Simulation summary

Formula	Symmetry	Theory	Result
YSc₃Ag₄	P4/mmm, No. 123	PBEsol	unit cell volume 162.2 Å³; number of formula units Z 1
Cs₂RbInF₆	Fm-3m, No. 225	r²SCAN	unit cell volume 847.6 Å³; number of atoms in the cell 40